Simulation summary

Li4CuZnSi2 (P-4m2)
functional: PBEsol
bulk modulus: 68 GPa

ScIn3GaN5 (R3m), -2.25% biaxial strain in the (0001) plane
functional: PET-MAD-S 1.6+D3(BJ) (machine-learned potential)
volume: 14 Å³ per atom

CuRh (No. 221)
functional: MACE-MPA-0 (machine-learned potential)
remark: without LO-TO splitting
highest zone-center phonon frequency: 212 cm⁻¹

Pt₅Ba (No. 191)
functional: WC
volume: 19 Å³ per atom

Ga₃RhMg₂ (No. 194)
functional: r2SCAN
bulk modulus: 99 GPa

Zn₄Ca₃Si₂ (No. 12)
functional: r2SCAN
elastic constant (C44): 52.0 GPa
elastic constant (C55): 30.6 GPa
elastic constant (C66): 50.8 GPa
elastic constant (C15): -24.6 GPa
elastic constant (C25): 2.8 GPa
elastic constant (C35): -19.2 GPa

Rh2CuGa (Fm-3m)
functional: r2SCAN
electrons per atom (filled shells, Ga 4p): 2.2
band centre from the Fermi level (filled shells, Ga 4p): -3.77 eV

BiLi₂RbCl₆ (No. 148)
functional: r2SCAN+rVV10
computed least direct gap: 4.28 eV
computed band gap with spin-orbit coupling: 3.33 eV

Ac₂PbBr₂ (No. 166)
functional: r2SCAN+rVV10
mean Bader charge (Pb): -2.04 e
mean Bader charge (Ac): 1.83 e
mean Bader charge (Br): -0.81 e

Mo₂NbTa₃C₆ (No. 156)
functional: PET-OMAD-S (machine-learned potential)
bulk modulus: 306 GPa

Cd₃BeTe₄ (No. 156)
functional: WC
computed smallest direct gap: 0.839 eV

YCsSeTe (No. 160), same cell size and shape as CsAcSeTe
functional: r2SCAN
lowest optical phonon at the zone centre (negative if imaginary): 39.15 cm⁻¹
mean electronic relative permittivity: 5.043
long-wavelength refractive index (mean over directions): 2.245
birefringence (extraordinary less ordinary index): -0.302